Computed values

Task: estimate the DFT (r2SCAN) result for Sn7C [P-43m] (+1.5% shear strain between [001] and [110]).
Answer: mean nearest-neighbour distance 2.504 angstrom, minimum first-shell coordination distance d_min of Sn 2.309 angstrom and longest Sn–neighbour distance in the first coordination sphere 2.834 angstrom

Task: estimate the DFT (r2SCAN) result for the (100) facet of SrAu2ZnSn [I-4m2, No. 119] (6.6 Å thick).
Answer: mean nearest-neighbour distance 2.786 angstrom, z_max − z_min of the slab's atomic positions 5.092 angstrom and smallest interatomic separation 2.581 angstrom

Task: estimate the DFT (r2SCAN) result for InGa2Al2P5 [I-4m2, No. 119] (fixed InGa2Al2As5 cell).
Answer: mean nearest-neighbour distance 2.478 angstrom and mean P-site bond distance (CN = 4) 2.495 angstrom

Q: What does DFT (r2SCAN) give for Mg2SSe [P-4m2, No. 115] (uniaxial [001] strain of +2.4%, laterally clamped)?
A: The mean nearest-neighbour distance is 2.509 angstrom, the minimum first-shell coordination distance d_min of S is 2.487 angstrom and the longest S–neighbour distance in the first coordination sphere is 2.487 angstrom.

Q: What does DFT (r2SCAN) give for CSi3 [P-6m2, No. 187] (+2.25% biaxial (0001) strain at constant perpendicular cell length)?
A: The mean nearest-neighbour distance is 2.052 angstrom, the minimum first-shell coordination distance d_min of C is 1.929 angstrom and the longest C–neighbour distance in the first coordination sphere is 2.097 angstrom.

Task: estimate the DFT (PBEsol) result for a (100) film of HfPt2Cu (~8 Å slab cut parallel to {110} of the tetragonal parent structure, with Zn occupying the outermost Cu sites).
Answer: mean nearest-neighbour distance 2.736 angstrom, thickness d from the bottommost to the topmost atom 6.580 angstrom and first-neighbor distance from a substitutional site to the film's host atoms 2.798 angstrom

Q: What does DFT (r2SCAN) give for MgCd2Se3 [P-3m1, No. 164] (fixed MgCd2S3 cell)?
A: The mean nearest-neighbour distance is 2.673 angstrom and the mean Se-site bond distance (CN = 6) is 2.689 angstrom.

Task: estimate the DFT (r2SCAN) result for Cu4ZrS4 [I-42m, No. 121] (+1.6% biaxial (110) strain at constant perpendicular cell length).
Answer: mean nearest-neighbour distance 2.355 angstrom, minimum first-shell coordination distance d_min of Zr 2.412 angstrom and longest Zr–neighbour distance in the first coordination sphere 2.421 angstrom

Task: estimate the rVV10 result for Ga2SeTe2 [R-3m, No. 166] (fixed Sb2SeTe2 cell).
Answer: mean nearest-neighbour distance 2.876 angstrom and mean Ga-site bond distance (CN = 6) 2.945 angstrom

Q: What does hybrid DFT (HSE06) give for ilmenite-type MgSiO3 (+4.5% shear deformation between [11-20] and [0001])?
A: The mean nearest-neighbour distance is 1.800 angstrom, the minimum first-shell coordination distance d_min of Si is 1.759 angstrom and the longest Si–neighbour distance in the first coordination sphere is 1.845 angstrom.

Task: estimate the DFT (r2SCAN) result for the (11-20) facet of HfZrN2 [P-6m2, No. 187] (4.7 Å thick).
Answer: mean nearest-neighbour distance 2.105 angstrom, z_max − z_min of the slab's atomic positions 3.055 angstrom and smallest interatomic separation 2.042 angstrom

Task: estimate the DFT (r2SCAN) result for the (11-20) facet of CdHgSSe [P3m1, No. 156] (8.5 Å thick).
Answer: mean nearest-neighbour distance 2.540 angstrom, z_max − z_min of the slab's atomic positions 7.059 angstrom and smallest interatomic separation 2.468 angstrom

Task: estimate the DFT (PBEsol) result for the (110) facet of MnAu2Ga [Fm-3m, No. 225] (6.7 Å thick).
Answer: mean nearest-neighbour distance 2.726 angstrom, z_max − z_min of the slab's atomic positions 4.691 angstrom and smallest interatomic separation 2.713 angstrom

Task: estimate the hybrid DFT (HSE06) result for pyrochlore Bi2Sn2O7 [Fd-3m] (+2% biaxial strain in the (110) plane, other dimensions held).
Answer: mean nearest-neighbour distance 2.147 angstrom, minimum first-shell coordination distance d_min of Bi 2.322 angstrom and longest Bi–neighbour distance in the first coordination sphere 2.653 angstrom

Task: estimate the DFT (r2SCAN) result for the (10-10) facet of Ti5Co [P6_3/mmc, No. 194] (9.4 Å thick).
Answer: mean nearest-neighbour distance 2.461 angstrom, z_max − z_min of the slab's atomic positions 8.052 angstrom and smallest interatomic separation 2.356 angstrom

Task: estimate the DFT (r2SCAN) result for the (100) facet of Cd6S5Te [C2, No. 5] (6.3 Å thick).
Answer: mean nearest-neighbour distance 2.512 angstrom, z_max − z_min of the slab's atomic positions 4.487 angstrom and smallest interatomic separation 2.466 angstrom

Q: What does DFT (r2SCAN) give for Ti2HfZn [I4/mmm, No. 139] (fixed Ti2NbZn cell)?
A: The mean nearest-neighbour distance is 2.804 angstrom and the mean Hf-site bond distance (CN = 12) is 2.851 angstrom.

Task: estimate the DFT (r2SCAN) result for V4CrRu [P4/mmm] (on the lattice of V4WRu).
Answer: mean nearest-neighbour distance 2.595 angstrom and mean Cr-site bond distance (CN = 8) 2.567 angstrom

Q: What does DFT (r2SCAN) give for NbTi2Mo5 [I4/mmm] (on the lattice of NbW2Mo5)?
A: The mean nearest-neighbour distance is 2.746 angstrom and the mean Ti-site bond distance (CN = 8) is 2.746 angstrom.

Q: What does DFT (r2SCAN) give for the (10-10) surface of Sc2BiSe [R-3m] (6.9 Å film)?
A: The mean nearest-neighbour distance is 2.723 angstrom, the z_max − z_min of the slab's atomic positions is 6.595 angstrom and the smallest interatomic separation is 2.575 angstrom.

Task: estimate the DFT (r2SCAN) result for the (11-20) facet of Pd2NiAu [R-3m, No. 166] (9.6 Å thick).
Answer: mean nearest-neighbour distance 2.563 angstrom, z_max − z_min of the slab's atomic positions 8.512 angstrom and smallest interatomic separation 2.371 angstrom

Q: What does DFT (r2SCAN) give for Sn2As2Te5 [Cm, No. 8] (fixed Sn2Sb2Te5 cell)?
A: The mean nearest-neighbour distance is 2.753 angstrom and the mean As-site bond distance (CN = 6) is 3.076 angstrom.

Task: estimate the DFT (r2SCAN) result for wurtzite BeO (+2.25% shear deformation between [1-100] and [11-20]).
Answer: mean nearest-neighbour distance 1.636 angstrom, minimum first-shell coordination distance d_min of Be 1.636 angstrom and longest Be–neighbour distance in the first coordination sphere 1.650 angstrom

Task: estimate the hybrid DFT (HSE06) result for the (10-10) facet of SrTe [P6_3/mmc, No. 194] (8.0 Å thick).
Answer: mean nearest-neighbour distance 3.256 angstrom, z_max − z_min of the slab's atomic positions 6.276 angstrom and smallest interatomic separation 3.230 angstrom

Task: estimate the DFT (r2SCAN) result for the (11-20) surface of TaCrGaC [P-3m1] (7.5 Å film) (remark: doubtful).
Answer: mean nearest-neighbour distance 2.167 angstrom, z_max − z_min of the slab's atomic positions 6.260 angstrom and smallest interatomic separation 1.942 angstrom

Q: What does DFT (r2SCAN) give for BaBiO2I [I4mm, No. 107] (+4.5% shear deformation between [100] and [001])?
A: The mean nearest-neighbour distance is 2.589 angstrom, the minimum first-shell coordination distance d_min of Bi is 2.238 angstrom and the longest Bi–neighbour distance in the first coordination sphere is 2.294 angstrom.